Calculations on Bi$_{2}$InNaCs$_{2}$ (Ibam, No. 72) with r²SCAN+rVV10 yield an occupied Bi 6s band centre relative to the VBM of -10.12 eV, a number of 6p electrons per bismuth atom in filled states of 4.1 and an occupied Bi 6p band centre relative to the VBM of -1.28 eV.